{"compound": "half-Heusler UPtSn", "method": "r²SCAN+rVV10", "total magnetic moment per formula unit [μB]": 0.00}
{"compound": "SrIr4B4", "space_group": "P42/n, no. 86", "method": "DFT-r2SCAN", "total magnetic moment per formula unit [μB]": 0.00}